Computed values

- RbTlBr3 (space group Fm-3m): r²SCAN+rVV10 magnetic moment 0.00 μB/formula unit